Calculated properties

monoclinic Pr2C2H [C2/m] by DFT (r2SCAN) (remark: 4f moments left out) -> total magnetic moment 0.00 μB/formula unit
trigonal Ba3MnSb2O6 [P-3m1] by DFT (LDA) (remark: other calculations of this phase find no net moment) -> total spin moment per formula unit 4.32 μB